Computed values

## KNaAl2Te2S2 [No. 90]
r2SCAN+rVV10 results
net moment per formula unit: 0.00 μB